Calculated properties

monolayer PtSe2 on VS2 by r2SCAN+rVV10 -> unrelaxed work of adhesion 0.307 J/m², vertical distance between the monolayer and the surface 3.244 angstrom, contact work function 5.683 eV, vacuum level with the sheet relative to that without it -0.343 eV
Zr (0001) contact to 1L BiOCl by r2SCAN+rVV10 (remark: the sheet didn't stay whole) -> unrelaxed work of adhesion 4.75 J/m², vertical distance between the monolayer and the surface 1.84 angstrom, contact work function 4.36 eV, vacuum level with the sheet relative to that without it 3.16 eV